First-principles data

Formula & Symmetry & Functional & States at the Fermi level [per eV per atom] \\
\hline
YbFe$_{2}$Ge$_{2}$ & I4/mmm & r2SCAN meta-GGA & 0.94 \\
La$_{2}$RhSn$_{4}$ & Amm2 & r2SCAN meta-GGA & 0.53 \\
WFe$_{2}$P$_{12}$ & Pbcn & r2SCAN meta-GGA & 0.039 \\
Sr$_{2}$ScPd$_{4}$Ge$_{3}$ & P$\bar{4}$m2 & r2SCAN meta-GGA & 0.44 \\